First-principles data

r2SCAN+rVV10 run on TiY3K3S8 (space group R-3m) finished: energy above hull = 39 meV/atom, cohesive energy = 5.05 eV/atom, density = 2.94 g/cm³
r2SCAN+U run on AlFe2YSr2O7 (space group Ima2) finished: energy above hull = 62 meV/atom, density = 4.91 g/cm³
r2SCAN run on Pd2RaS4 (space group P2_1/m) finished: energy above hull = 0.0 meV/atom, cohesive energy = 4.05 eV/atom, density = 5.80 g/cm³, formation energy with spin-orbit coupling = -0.982 eV/atom
r2SCAN run on TcMg2NaN4 (space group Pmn2_1) finished: energy above hull = 0.0 meV/atom, cohesive energy = 4.38 eV/atom, density = 3.46 g/cm³
r2SCAN run on IrSbSe (space group Pca2_1) finished: energy above hull = 0.0 meV/atom, cohesive energy = 4.61 eV/atom, density = 10.8 g/cm³, formation energy with spin-orbit coupling = -0.533 eV/atom [lab value: IrSbSe (pyrite type, P213): density = 11.04 g/cm³ (298 K, ordered, X-ray density)]
r2SCAN+U+rVV10 run on Cs2RbCoCl6 (space group Fm-3m) finished: energy above hull = 67 meV/atom, density = 3.49 g/cm³
r2SCAN run on RbGaSe2O7 (space group R-3m) finished: energy above hull = 7 meV/atom, cohesive energy = 3.90 eV/atom, density = 4.11 g/cm³
r2SCAN+rVV10 run on C26H32N4O8Zn (space group P-1) finished: energy above hull = 139 meV/atom, cohesive energy = 4.83 eV/atom, density = 1.61 g/cm³
r2SCAN run on Bi7La2O14 (space group P1) finished: energy above hull = 66 meV/atom, cohesive energy = 4.52 eV/atom, density = 7.90 g/cm³, formation energy with spin-orbit coupling = -1.630 eV/atom
r2SCAN+rVV10 run on ZrTl4S4 (space group P-1) finished: energy above hull = 0.0 meV/atom, cohesive energy = 4.03 eV/atom, density = 7.27 g/cm³, formation energy with spin-orbit coupling = -0.892 eV/atom
r2SCAN+rVV10 run on InBrF2 (space group C2/m) finished: energy above hull = 66 meV/atom, cohesive energy = 3.64 eV/atom, density = 4.68 g/cm³
r2SCAN+U+rVV10 run on Mn2Rb3Br5Cl2 (space group I4/mmm) finished: energy above hull = 36 meV/atom, density = 3.69 g/cm³
r2SCAN+rVV10 run on Ag2SiTeS4 (space group P1) finished: energy above hull = 59 meV/atom, cohesive energy = 3.54 eV/atom, density = 4.77 g/cm³, formation energy with spin-orbit coupling = -0.288 eV/atom
r2SCAN+rVV10 run on SrPbSnBr6 (space group P42nm) finished: energy above hull = 63 meV/atom, cohesive energy = 3.31 eV/atom, density = 4.41 g/cm³, formation energy with spin-orbit coupling = -1.336 eV/atom
r2SCAN+rVV10 run on Mg3Rb4Cl10 (space group I4/mmm) finished: energy above hull = 0.0 meV/atom, cohesive energy = 3.60 eV/atom, density = 2.89 g/cm³
r2SCAN+rVV10 run on WO2F2 (space group Pmc21) finished: energy above hull = 60 meV/atom, cohesive energy = 5.75 eV/atom, density = 4.39 g/cm³, formation energy with spin-orbit coupling = -2.569 eV/atom
r2SCAN+rVV10 run on C22H20N2O8 (space group P-1) finished: energy above hull = 243 meV/atom, cohesive energy = 5.08 eV/atom, density = 1.56 g/cm³
r2SCAN+rVV10 run on K2Nd2PaSe6 (space group C2/m) (remark: 4f levels left out) finished: energy above hull = 23 meV/atom, density = 4.94 g/cm³, net moment without 4f moments = 1 μB per formula unit, formation energy with spin-orbit coupling = -1.895 eV/atom
r2SCAN+rVV10 run on Gd2I5 (space group P21/m) finished: energy above hull = 9 meV/atom, cohesive energy = 3.82 eV/atom, density = 6.01 g/cm³, formation energy with spin-orbit coupling = -1.541 eV/atom
r2SCAN run on GdLaCs2O4 (space group P-3m1) finished: energy above hull = 16 meV/atom, cohesive energy = 5.37 eV/atom, density = 6.46 g/cm³
r2SCAN+rVV10 run on ThCaTl2Te4 (space group P2/m) finished: energy above hull = 17 meV/atom, cohesive energy = 4.07 eV/atom, density = 6.90 g/cm³, formation energy with spin-orbit coupling = -1.123 eV/atom
r2SCAN+rVV10 run on C2H4ClF6OSb (space group P2_1/c) finished: energy above hull = 187 meV/atom, cohesive energy = 3.87 eV/atom, density = 2.83 g/cm³, formation energy with spin-orbit coupling = -1.394 eV/atom
r2SCAN run on PbFr2F6 (space group P-3m1) finished: energy above hull = 0.0 meV/atom, density = 6.73 g/cm³, formation energy with spin-orbit coupling = -2.586 eV/atom
r2SCAN run on Ca3NF3 (space group Pm-3m) finished: energy above hull = 33 meV/atom, cohesive energy = 5.03 eV/atom, density = 2.91 g/cm³